Computed values

r²SCAN+rVV10 with HSE06 band edges run on P-43m Cu3TaSe4(110) on Pm-3m BaSnO3(110), fit 2 finished: barrier height for holes going from Cu₃TaSe₄ to BaSnO₃ = 2.58 eV, barrier height for electrons going from BaSnO₃ to Cu₃TaSe₄ = 2.39 eV
r²SCAN run on Y6SbP3S2 in C2/m finished: shear modulus G = 57.5 GPa, Young's modulus = 141 GPa, Poisson's ratio σ = 0.22, crystallographic density Dx = 4.78 g/cc, B = 85.3 GPa, universal anisotropy factor AU = 0.55